At the r2SCAN level, orthorhombic LuFeO3 (Pnma) shows a density of 8.51 g/cm³, an energy above competing phases of 6 meV/atom and a cohesive energy of 6.28 eV/atom. As measured, it has a density of 8.46 g/cm³ (single crystal, X-ray density, X-ray diffraction).